Calculations on B₄₆H₂₇N₂₇ glass (density 2.744 g/cm³) with r²SCAN+rVV10 (remark: a learned potential made the glass; the glass is under strong stress) yield an ε_∞ of 6.26 and a static dielectric constant of 9.55.
Calculations on amorphous Ti80Zr20 oxide with r²SCAN+rVV10 (remark: a learned potential made the glass) yield an ε_∞ of 5.42 and a static dielectric constant of 30.7.